## Sr4Sn4O11 (#1)
r2SCAN results
Pugh's ratio B/G: 1.62
speed of sound (longitudinal): 5.43 km s⁻¹
shear wave velocity: 3.16 km s⁻¹
Debye sound velocity vD: 3.51 km s⁻¹
Debye temperature: 432 K
minimum lattice thermal conductivity: 1.1 W/mK

## ZnBeGe2N4 (#82), Be on the Zn site (BeZn), chemical potentials set by the host's decomposition products
r2SCAN with HSE06 band edges results
remark: Its formation energy is below zero at every Fermi level, so either the crystal takes up this defect in bulk, or a competing phase that would limit it isn't listed
defect formation energy at mid-gap: -0.11 eV

## half-Heusler LiInGe
LDA results
atomic volume: 19.9 Å^3/atom

## Ca2GeSe3 (Immm), electrons
r2SCAN + SOC results
300 K Seebeck coefficient when doped to 1e+18 carriers per cubic centimeter: -502 μV K⁻¹
300 K Seebeck coefficient when doped to 1e+19 carriers per cubic centimeter: -306 μV K⁻¹
300 K Seebeck coefficient when doped to 1e+20 carriers per cubic centimeter: -122 μV K⁻¹
300 K Seebeck coefficient when doped to 1e+21 carriers per cubic centimeter: -35 μV K⁻¹

## Cd2MnS3 (#186)
PBEsol results
remark: not the ground state
lowest Γ-point phonon frequency excluding acoustic modes (imaginary reported as negative): 25.34 1/cm

## HgNpCl3 (#2)
r2SCAN+rVV10 results
conduction-band effective mass at 24° from [101]: 14 m0
conduction-band effective mass at 23° from [110]: 29 m0

## CsLaS2 (#166)
r2SCAN results
net magnetization: 0.00 μ_B/atom

## Ba2BiZnO5 (#36)
r2SCAN results
unscreened plasma energy of the conduction electrons: 1.36 eV
lowest of the three principal unscreened plasma energies: 0.35 eV
lowest bulk plasmon energy: 0.98 eV
interband absorption edge: 2.37 eV
width of the transparent region above the plasmon frequency: 1.39 eV
αs (opaque sample): 84 %

## La2Br5 (#11)
r2SCAN+rVV10 results
√⟨u_a²⟩ of La at 298 K: 0.117 angstrom
√⟨u_b²⟩ of La at 298 K: 0.096 angstrom
rms displacement of La along c at 298 K: 0.110 angstrom
√⟨u_a²⟩ of Br at 298 K: 0.120 angstrom
√⟨u_b²⟩ of Br at 298 K: 0.122 angstrom
rms displacement of Br along c at 298 K: 0.123 angstrom

## MgPbSSe (#160), uniaxially strained by +2.4% along [0001]
PBEsol results
remark: doubtful
static k value: 41.6

## Nb12Mn3Sn (#202), double counting: fixed, bands: r2scan, kelvin: 600
r2SCAN+DMFT at 600 K with a fixed double counting results
percentage of magnetic-ion-derived states at the poorer edge of the DMFT gap Eg, reported as 0 if Eg is zero or set by a wide band: 0.00 %

## CuTi2Te4 (#227)
r2SCAN+rVV10 results
Vzz at the Cu nucleus: 0.00 ×10²¹ V/m²
Vzz at the Ti nucleus: 1.55 ×10²¹ V/m²
Ti-site field-gradient asymmetry parameter: 0.00
Ti quadrupolar coupling magnitude: 9.27 MHz
highest Ti NQR frequency: 1.99 MHz
Vzz at the Te nucleus: 1.97 ×10²¹ V/m²

## KNaCo2Br8 (P1)
r2SCAN+U+rVV10 results
electron DOS mass mde: 8.4 m0
NC (300 K): 6.2e+20 cm^-3
CB1–CB2 separation within the CBM spin channel: 0.11 eV
hole effective mass mp*: 7.6 m0
density of states effective mass of holes: 9.7 m0
effective DOS Nv (T = 300 K): 7.6e+20 cm^-3

## Al2B6N5P3 (P3m1)
GFN1-xTB (tight binding) results
atomic volume: 9.7 Å^3/atom

## CaLaPt2 (#38)
r2SCAN results
ε″ (interband, 3 eV): 15
ε″ (interband, 5 eV): 6.9

## IrGaSi (#10), 1/1 superlattice
TM results
computed band gap Eg: 0.00 eV